{"compound": "Ba2PdTeO6", "space_group": "C2/m", "method": "DFT-r2SCAN", "elastic modulus c44 [GPa]": 27.2, "elastic modulus c55 [GPa]": 35.4, "elastic modulus c66 [GPa]": 32.1, "elastic modulus c15 [GPa]": 16.1, "elastic modulus c25 [GPa]": -7.2, "elastic modulus c35 [GPa]": 7.8}
{"compound": "CuMg2InS4", "space_group": "I-42m, no. 121", "method": "DFT-r2SCAN", "elastic modulus c11 [GPa]": 82.8, "elastic modulus c12 [GPa]": 58.0, "elastic modulus c13 [GPa]": 56.6, "elastic modulus c33 [GPa]": 83.9, "elastic modulus c44 [GPa]": 33.5, "elastic modulus c66 [GPa]": 35.0}
{"compound": "La3Ni2Al3", "space_group": "Cmcm, no. 63", "method": "DFT-r2SCAN", "elastic modulus c11 [GPa]": 91.0, "elastic modulus c12 [GPa]": 61.4, "elastic modulus c13 [GPa]": 47.0, "elastic modulus c22 [GPa]": 51.3, "elastic modulus c23 [GPa]": 45.3, "elastic modulus c33 [GPa]": 98.1}
{"compound": "Y3Au3Al8", "space_group": "C2/m, no. 12", "method": "DFT-r2SCAN", "elastic modulus c46 [GPa]": -1.9}